[HISS] KRbLaYTe2S2 (P2/m, no. 10): transverse speed of sound in a polycrystal = 2.248 km/s, elastic Debye temperature = 229.3 K
[DFT-PBEsol] Ag3In2GaO6 (C2/m, no. 12): transverse speed of sound in a polycrystal = 2.247 km/s, elastic Debye temperature = 315.5 K
[DFT-HSE06] Pb2WO5 (C2/c, no. 15): transverse speed of sound in a polycrystal = 1.886 km/s, elastic Debye temperature = 253.9 K
[PET-OMat-S (machine-learned potential)] Zr2TiPt4Si4 (Immm, no. 71): transverse speed of sound in a polycrystal = 2.716 km/s, elastic Debye temperature = 357.1 K
[DFT-PBEsol] MgSbS2Cl (C2/m, no. 12): transverse speed of sound in a polycrystal = 2.549 km/s, elastic Debye temperature = 300.6 K
[MACE-MPA-0 (machine-learned potential)] Li3LuSc2Te6 (P-31m): transverse speed of sound in a polycrystal = 2.018 km/s, elastic Debye temperature = 223.4 K
[BEEF-vdW] GaAl2As2Sb (Imm2, no. 44): transverse speed of sound in a polycrystal = 2.911 km/s, elastic Debye temperature = 324.9 K